Compound; Space group; Case; Method; Remark; Result; experiment
lithium iron nitride (Li3FeN2); Ibam; 300 K; r2SCAN; -; "Λ_median of heat-carrying phonons 18 nm; median group velocity of heat-carrying phonons 5.5 km/s; median τ_ph (heat carriers) 3.4 ps"; -
Cs2GeBr5F; I4mm; -; HSE06; -; theoretical VBM–CBM gap 2.31 eV; -
DyNiBi; F-43m; O on Bi's site; r2SCAN with HSE06 band edges; -; "unpaired electron count at charge 0 1; unpaired electron count at charge -1 0.00"; -
Ti4Co3Ir; R-3m; -; r2SCAN; -; "d ln M/d ln V 1.84; bulk modulus under hydrostatic loading 181 GPa"; -
CaSc2TiO6; R3; Nb on the Ti site (NbTi); r2SCAN with HSE06 band edges; further charges may be stable; "unpaired electron count at charge +1 0.00; unpaired electron count at charge 0 1"; -
BaMgCu; I4/mmm; -; r2SCAN; -; "unscreened Drude plasma frequency ħω_p 3.83 eV; unscreened plasma energy (minimum over polarisation directions) 3.00 eV; lowest plasmon energy ħω_pl 8.46 eV; −Re(ε)/Im(ε) at a wavelength of 633 nm 1.2; α_s (opaque sample) 32 %; daylight transmittance of a 10 nm film 43 %"; -
ZrNiSi; Pnma; -; r2SCAN; -; "Ni–Si nearest-neighbor distance 2.34 angstrom; Zr–Si nearest-neighbor distance 2.72 angstrom"; -
BaRh2Sn3; Cmcm; -; r2SCAN; -; "Sn 5p electron count per atom (filled states) 2.8; Sn 5p-band center vs. E_F (occupied states) -3.42 eV"; -
ordered Mg0.5Cd0.5SiP2; I-4; -; r2SCAN; -; static relative permittivity 11.0; -
ordered MgInBr0.5Cl2.5; I4/mmm; -; GAM; -; "mean clamped-ion dielectric constant 3.714; static refractive index n(0) averaged over directions 1.927; optical birefringence (extraordinary minus ordinary) -0.045"; -
YPtZnGe2; I-4m2; -; r2SCAN; -; "Re ε_r at 633 nm wavelength 0.16; imaginary part of the dielectric function at 633 nm 19"; -
ordered YNaSTe0.5Se0.5; Amm2; -; r2SCAN+D3(BJ); -; "mean clamped-ion dielectric constant 6.098; static refractive index n(0) averaged over directions 2.469"; -
Sn2Si3C4Ge; R3m; at 4.5 GPa; PET-OMAD-S (machine-learned potential); -; atomic volume 13.9 A^3/atom; -
HfSiS(001) (P4/nmm)/NbP(001) (I41md) interface; -; -; r2SCAN+rVV10; -; shortest nearest-neighbor distance across the interface 2.41 angstrom; -
Ba2CdTe3; Pnma; -; r2SCAN+rVV10; -; "electric field gradient V_zz at Cd -1.30 ×10²¹ V/m²; EFG asymmetry parameter η at the Cd site 0.64"; -
monoclinic hafnia; P21/c; Lu on the Hf site adjacent to Mg on the Hf site (LuHf–MgHf); r2SCAN; the host may rearrange around Lu_Hf–Mg_Hf(-1); (3-/-) level relative to the valence band maximum 0.79 eV; -
Li4BaN2; I41/amd; -; HSE06; -; theoretical direct band gap 1.959 eV; -
Y2IrIn; P4/mmm; neutral Y antisite on the Ir site (YIr), relative to the pure elements, supercell of 32 atoms; optB88-vdW; doubtful: it includes the strain energy of another functional's geometry; defect formation enthalpy ΔH_f 2.71 eV; -
CaYMo2O8; I-4; -; r2SCAN+U and HSE06; -; "largest squared electromechanical coupling factor for thickness-shear vibration 1.6 %; largest effective e_31 of a substrate-clamped film 0.62 C/m²; maximum piezoelectric energy-harvesting figure of merit (FOM) 2.8 GPa"; -
AuPd; P-6m2; -; LDA; -; "density of electronic states g(E) within roughly 0.2 eV on either side of the Fermi level 0.631 states/eV per atom; average band velocity magnitude at E_F 5.241 10⁵ m/s; direction-averaged Drude plasma frequency 6.032 eV; Drude plasma frequency for light polarized in the basal plane 6.419 eV; ħω_p,c 5.169 eV; direction-averaged ρλ 8.712 10⁻¹⁶ Ω m²"; -
V4Si; P42/m; -; r2SCAN; the magnetic order is undecided; net magnetic moment μ 0.05 Bohr magnetons per atom; -
NaLiGeTeO6; R3; under biaxial strain of -2% in the (0001) plane; GW (G₀W₀@r2SCAN); -; theoretical VBM–CBM gap 6.69 eV; -
half-Heusler YPdSb; F-43m; -; r2SCAN+rVV10; -; bulk modulus B_0 99 GPa; -
Nb3Sb2Te5; I-43m; -; r2SCAN; -; atomic volume 24.2 A^3/atom; -
Na3BiCl6; R-3; -; r2SCAN+rVV10; -; "convex hull distance ΔE_hull 20 meV atom⁻¹; cohesive energy E_c 3.14 eV per atom; density 3.05 g/cm³; formation energy with SOC -1.716 eV per atom"; -
Rb2Ni2PoO6; C2/m; -; r2SCAN+U; -; CBM effective mass 0.76 m_e; -
In3Ga3P4Sb2; P3m1; fixed In3Ga3As4Sb2 cell; r2SCAN; -; minimum optical phonon frequency ω_min at the Γ point (imaginary modes negative) 30.09 cm-1; -
tantalum hemicarbide (Ta2C); R-3m; -; r2SCAN; -; "density 14.87 g/cm³; decomposition energy (negative if stable) 170 meV atom⁻¹; cohesive energy E_c 8.37 eV per atom; D(E_F) 0.60 per eV per atom"; "Ta2C (P-3m1): density = 15 g/cm³; Ta2C (hexagonal): cohesive energy = 8.58 eV per atom (atomization energy from thermochemical data at 298 K)"
IrCu15; P-6m2; -; SevenNet-0 (machine-learned potential); without LO-TO splitting; highest Γ-point phonon frequency 251 cm-1; -
U6ON5; C2/m; -; r2SCAN; -; ΔH_f -1.71 eV per atom; -
SrNiH6; R-3m; -; r2SCAN; -; ΔH_f -0.24 eV per atom; -
tetragonal spinel LiZnNbO4; P4322; at 300 K; r2SCAN; -; "a-axis κ_ph within one 100 nm crystallite 3.0 W/m-K; single-grain lattice thermal conductivity κ_l (b axis, 100 nm grain) 3.0 W/m-K; κ_L along c in a single 100 nm grain 3.2 W/m-K"; -